At the HSE06 level, tetragonal PbAg$_2$S$_2$ in I4$_1$/amd shows a unit cell volume (Z = 4) of 477.3 Å³.